Calculated properties

Q: What does r2SCAN+rVV10 give for C$_{16}$H$_{21}$NO$_{2}$ (P2$_{1}$)?
A: The formation energy is -0.18 eV/atom.